r²SCAN gives PdBaGe2 (Pmmn) an unscreened Drude ħω_p of 3.95 eV, a smallest eigenvalue of the unscreened plasma frequency tensor of 1.24 eV, a lowest plasmon frequency of 12.20 eV, a fraction of incident sunlight absorbed by an opaque specimen of 53 %, a light transmittance τv of a 10 nm layer of 37 % and an energy width ΔE of the hyperbolic window of 0.60 eV. r²SCAN gives Cu4Mg3Ge4 (Immm) an unscreened Drude ħω_p of 5.13 eV, a smallest eigenvalue of the unscreened plasma frequency tensor of 4.12 eV, a lowest plasmon frequency of 15.73 eV, a fraction of incident sunlight absorbed by an opaque specimen of 40 %, a light transmittance τv of a 10 nm layer of 26 % and an energy width ΔE of the hyperbolic window of 0.00 eV. r²SCAN gives Ni3La (R-3m) an unscreened Drude ħω_p of 4.41 eV, a smallest eigenvalue of the unscreened plasma frequency tensor of 2.69 eV, a lowest plasmon frequency of 8.84 eV, a localized surface plasmon resonance quality factor −ε1/ε2 at 633 nm of 0.07, a fraction of incident sunlight absorbed by an opaque specimen of 40 % and a light transmittance τv of a 10 nm layer of 26 %. r²SCAN gives Cu3Pd7 (C2/m) an unscreened Drude ħω_p of 5.11 eV, a smallest eigenvalue of the unscreened plasma frequency tensor of 4.53 eV, a localized surface plasmon resonance quality factor −ε1/ε2 at 633 nm of 0.73, a fraction of incident sunlight absorbed by an opaque specimen of 28 %, a light transmittance τv of a 10 nm layer of 25 % and an energy width ΔE of the hyperbolic window of 0.00 eV. r2SCAN+rVV10 predicts that GaZnSrBa (R3m) has an unscreened Drude ħω_p of 2.21 eV, a smallest eigenvalue of the unscreened plasma frequency tensor of 1.55 eV, a lowest plasmon frequency of 9.07 eV, a localized surface plasmon resonance quality factor −ε1/ε2 at 633 nm of 0.53, a fraction of incident sunlight absorbed by an opaque specimen of 44 % and a light transmittance τv of a 10 nm layer of 45 %. r²SCAN predicts that BaPd2Al (P63/mmc) has an unscreened Drude ħω_p of 4.34 eV, a smallest eigenvalue of the unscreened plasma frequency tensor of 1.90 eV, a lowest plasmon frequency of 6.29 eV, a localized surface plasmon resonance quality factor −ε1/ε2 at 633 nm of 0.47, a fraction of incident sunlight absorbed by an opaque specimen of 39 % and a light transmittance τv of a 10 nm layer of 47 %. r²SCAN predicts that GaMnV (P63/mmc) has an unscreened Drude ħω_p of 4.08 eV, a smallest eigenvalue of the unscreened plasma frequency tensor of 3.51 eV, a lowest plasmon frequency of 17.51 eV, a fraction of incident sunlight absorbed by an opaque specimen of 47 %, a light transmittance τv of a 10 nm layer of 22 % and an energy width ΔE of the hyperbolic window of 0.00 eV. r²SCAN gives Sc3Ni2Ir (P4/mmm) an unscreened Drude ħω_p of 5.43 eV, a smallest eigenvalue of the unscreened plasma frequency tensor of 4.98 eV, a lowest plasmon frequency of 13.26 eV, a localized surface plasmon resonance quality factor −ε1/ε2 at 633 nm of 0.37, a fraction of incident sunlight absorbed by an opaque specimen of 41 % and a light transmittance τv of a 10 nm layer of 47 %. r²SCAN gives Ni4CrSc (F-43m) an unscreened Drude ħω_p of 3.18 eV, a lowest plasmon frequency of 9.38 eV, a localized surface plasmon resonance quality factor −ε1/ε2 at 633 nm of 0.41, a fraction of incident sunlight absorbed by an opaque specimen of 35 %, a light transmittance τv of a 10 nm layer of 24 % and an average interband contribution to Im(ε) in the 800–2500 nm range of 62. r²SCAN predicts that GaPtTi2 (P4/mmm) has an unscreened Drude ħω_p of 4.60 eV, a smallest eigenvalue of the unscreened plasma frequency tensor of 3.60 eV, a lowest plasmon frequency of 15.11 eV, a localized surface plasmon resonance quality factor −ε1/ε2 at 633 nm of 0.11, a fraction of incident sunlight absorbed by an opaque specimen of 40 % and a light transmittance τv of a 10 nm layer of 28 %. r²SCAN predicts that Zn3Y3Si2 (Cmcm) has an unscreened Drude ħω_p of 2.85 eV, a smallest eigenvalue of the unscreened plasma frequency tensor of 2.26 eV, a lowest plasmon frequency of 14.22 eV, a fraction of incident sunlight absorbed by an opaque specimen of 49 %, a light transmittance τv of a 10 nm layer of 30 % and an energy width ΔE of the hyperbolic window of 0.00 eV. r²SCAN predicts that Sc3ZrPt12 (P4/mmm) has an unscreened Drude ħω_p of 3.97 eV, a smallest eigenvalue of the unscreened plasma frequency tensor of 3.51 eV, a lowest plasmon frequency of 12.33 eV, a fraction of incident sunlight absorbed by an opaque specimen of 44 %, a light transmittance τv of a 10 nm layer of 11 % and an energy width ΔE of the hyperbolic window of 0.00 eV. r²SCAN predicts that In2Ni2Mg (Pmmn) has an unscreened Drude ħω_p of 5.93 eV, a smallest eigenvalue of the unscreened plasma frequency tensor of 5.27 eV, a lowest plasmon frequency of 12.69 eV, a localized surface plasmon resonance quality factor −ε1/ε2 at 633 nm of 0.67, a fraction of incident sunlight absorbed by an opaque specimen of 35 % and a light transmittance τv of a 10 nm layer of 44 %. r²SCAN predicts that Pt9CaSr2 (R-3m) has an unscreened Drude ħω_p of 3.44 eV, a smallest eigenvalue of the unscreened plasma frequency tensor of 2.37 eV, a localized surface plasmon resonance quality factor −ε1/ε2 at 633 nm of 0.44, a fraction of incident sunlight absorbed by an opaque specimen of 36 %, a light transmittance τv of a 10 nm layer of 23 % and an energy width ΔE of the hyperbolic window of 0.00 eV. r²SCAN predicts that ErTc2 (P63/mmc) has an unscreened Drude ħω_p of 4.12 eV, a smallest eigenvalue of the unscreened plasma frequency tensor of 4.06 eV, a lowest plasmon frequency of 10.33 eV, a localized surface plasmon resonance quality factor −ε1/ε2 at 633 nm of 0.29, a fraction of incident sunlight absorbed by an opaque specimen of 33 % and a light transmittance τv of a 10 nm layer of 16 %. r2SCAN+rVV10 gives rock-salt TbTe an unscreened Drude ħω_p of 6.04 eV, a lowest plasmon frequency of 13.96 eV, a localized surface plasmon resonance quality factor −ε1/ε2 at 633 nm of 0.74, a fraction of incident sunlight absorbed by an opaque specimen of 41 %, a light transmittance τv of a 10 nm layer of 74 % and an average interband contribution to Im(ε) in the 800–2500 nm range of 2.0.